DFT results

Task: estimate the r²SCAN result for Sr2NiIr3Sn4 (space group P-4m2).
Answer: mean Bader charge (Sr) 1.43 e, mean Bader charge (Ni) -0.30 e, mean Bader charge (Ir) -1.39 e and mean Bader charge (Sn) 0.40 e